When AlAgTe2 in P4_2/m is calculated with WC, the unit cell volume is 265.0 Å³ and the number of atoms in the cell is 8.
We ran r2SCAN+rVV10 on C16H11FeNO5S2 in P-1 and found that its unit cell volume (Z = 2) is 809.3 Å³.
We ran r2SCAN meta-GGA on YH3 in P6_3/mmc and found that its unit cell volume (8 atoms) is 76.88 Å³.
We ran optB86b-vdW on Cr7C3 in Pnma and found that its unit cell volume is 369.6 Å³, its number of formula units Z is 4 and its volume per atom is 9.240 Å³.
When Cs2ScAgBr6 in Fm-3m is calculated with DFT (PBEsol), the unit cell volume (Z = 4) is 1280 Å³.
We ran PET-OMat-S (machine-learned potential) on Cd2HgSeTe2 in I-4m2 and found that its unit cell volume (Z = 2) is 411.6 Å³.
When Sc2As in Ccce is calculated with r2SCAN meta-GGA, the unit cell volume is 751.3 Å³, the number of formula units Z is 12 and the volume per atom is 20.87 Å³.
When SrRbCl3 in Cmcm is calculated with r2SCAN+rVV10, the unit cell volume (20 atoms) is 625.2 Å³ and the volume per atom is 31.26 Å³.
We ran DFT (PBEsol) on GaHfSe in P4/nmm and found that its unit cell volume (Z = 2) is 110.0 Å³ and its volume per atom is 18.33 Å³.
We ran DFT (PBE) on BN in F-43m and found that its unit cell volume is 48.09 Å³, its number of atoms in the cell is 8 and its volume per atom is 6.011 Å³.
We ran r2SCAN meta-GGA on Ca5Si3 in I4/mcm and found that its unit cell volume (32 atoms) is 862.4 Å³.
We ran DFT (PBEsol) on AgBa2O6I in Fm-3m and found that its unit cell volume (Z = 4) is 596.5 Å³.
We ran r2SCAN meta-GGA on NiFe3Si in P2_13 and found that its unit cell volume is 231.2 Å³ and its number of atoms in the cell is 20.
We ran r2SCAN meta-GGA on GaCo3Fe2 in P-3m1 and found that its unit cell volume is 137.0 Å³, its number of atoms in the cell is 12 and its volume per atom is 11.42 Å³.
When ordered Hf0.25Zr0.75O2 in P1 is calculated with r2SCAN meta-GGA, the unit cell volume (12 atoms) is 136.0 Å³.
When VMnRbO4 in R-3 is calculated with PBE+U, the unit cell volume (hexagonal axes, 42 atoms) is 734.6 Å³.
When half-Heusler HfIrBi in F-43m is calculated with r2SCAN meta-GGA, the unit cell volume (12 atoms) is 264.2 Å³.
We ran DFT-LDA on AgTi2H2 in I4/mmm and found that its unit cell volume (10 atoms) is 104.2 Å³.
We ran r2SCAN meta-GGA on Mn4OSe3 in R3m and found that its unit cell volume (hexagonal axes) is 547.9 Å³ and its number of formula units Z is 3.
We ran DFT (PBEsol) on Ti3VWC5 in R3m and found that its unit cell volume (hexagonal axes, 30 atoms) is 291.1 Å³.
We ran r2SCAN meta-GGA on Rb2C2O4 in Cmmm and found that its unit cell volume is 261.1 Å³ and its number of atoms in the cell is 16.
When NbFeBa2O6 in Fm-3m is calculated with r2SCAN meta-GGA, the unit cell volume (Z = 4) is 534.1 Å³.
When ZnNa2Si in Cmcm is calculated with r2SCAN meta-GGA, the unit cell volume (Z = 4) is 361.3 Å³ and the volume per atom is 22.58 Å³.
When SmLiCs2Br6 in Fm-3m is calculated with r2SCAN+rVV10, the unit cell volume (40 atoms) is 1349 Å³.
When LiOsGe4 in I4/mcm is calculated with r2SCAN meta-GGA, the unit cell volume is 381.6 Å³ and the number of atoms in the cell is 24.
We ran GFN1-xTB (tight binding) on Ru9Ni in P-6m2 and found that its unit cell volume (Z = 1) is 139.8 Å³ and its volume per atom is 13.98 Å³.
When BaAgN in P42/mmc is calculated with r2SCAN+rVV10, the unit cell volume is 131.2 Å³ and the number of atoms in the cell is 6.
We ran SevenNet-l3i5 (machine-learned potential) on β-PbO2 and found that its unit cell volume is 87.99 Å³ and its number of atoms in the cell is 6.
When C14H24Sn2 in C2/m is calculated with PET-OMAD-S+D3(BJ) (machine-learned potential), the unit cell volume (Z = 2) is 810.7 Å³.
When AlAgGeO4 in I-4 is calculated with r2SCAN meta-GGA, the unit cell volume (Z = 6) is 601.4 Å³.
We ran DFT-LDA on PbCdS2 in P4/mmm and found that its unit cell volume (4 atoms) is 88.68 Å³ and its volume per atom is 22.17 Å³.
We ran r2SCAN meta-GGA on InBa3Si in C2/m and found that its unit cell volume is 823.4 Å³ and its number of atoms in the cell is 20.